GdSI (Pmmn) / r2SCAN+rVV10, quasi-harmonic to first order, at constant pressure, with the electrons' part, if any / heat capacity at constant pressure at 300 K (r2SCAN): 72.6 J/(mol K)
SrCu₂GeSe₄ (Ama2) / r2SCAN, quasi-harmonic to first order, at constant pressure, with the electrons' part, if any / heat capacity at constant pressure at 300 K (r2SCAN): 194.4 J/(mol K)
Ta₄Ru₂C (Fd-3m) / r2SCAN, quasi-harmonic to first order, at constant pressure, with the electrons' part, if any / heat capacity at constant pressure at 300 K (r2SCAN): 162.4 J/(mol K)
CuZn₁₀Mn₁₃Te₂₄ (C222) / r2SCAN+rVV10, quasi-harmonic to first order, at constant pressure, with the electrons' part, if any / heat capacity at constant pressure at 300 K (r2SCAN): 1162 J/(mol K)
WPt2 (Immm) / r2SCAN, quasi-harmonic to first order, at constant pressure, with the electrons' part, if any / heat capacity at constant pressure at 300 K (r2SCAN): 74.7 J/(mol K)
Ni₂SbTe (P-6m2) / r2SCAN, quasi-harmonic to first order, at constant pressure, with the electrons' part, if any / heat capacity at constant pressure at 300 K (r2SCAN): 100.4 J/(mol K)
Mg5Ni3O8 (I4/mmm) / r2SCAN, quasi-harmonic to first order, at constant pressure, with the electrons' part, if any / heat capacity at constant pressure at 300 K (r2SCAN): 312 J/(mol K)
Ti₄AlC₂ (Cmcm) / r2SCAN, quasi-harmonic to first order, at constant pressure, with the electrons' part, if any / heat capacity at constant pressure at 300 K (r2SCAN): 140.7 J/(mol K)
TiW₂Si₆ (I4/mmm) / r2SCAN, quasi-harmonic to first order, at constant pressure, with the electrons' part, if any / heat capacity at constant pressure at 300 K (r2SCAN): 197.1 J/(mol K)
CaIrSi₃ (I4mm) / r2SCAN, quasi-harmonic to first order, at constant pressure, with the electrons' part, if any / heat capacity at constant pressure at 300 K (r2SCAN): 115.0 J/(mol K)
NaBiTi₂O₆ (BNT) (R3) / r2SCAN, quasi-harmonic to first order, at constant pressure, with the electrons' part, if any / heat capacity at constant pressure at 300 K (r2SCAN): 200 J/(mol K)
YHf₂N₃ (P-3m1) / r2SCAN, quasi-harmonic to first order, at constant pressure, with the electrons' part, if any / heat capacity at constant pressure at 300 K (r2SCAN): 121.8 J/(mol K)